DFT results

Task: estimate the DFT (PBEsol) result for Pb2KRbS3 (Cm) (remark: doubtful: the cell and its end members may not have kept one structure).
Answer: energy relative to the composition-weighted average of K2Pb2S3 and Rb2Pb2S3 in their C2/m forms 0.098 meV per atom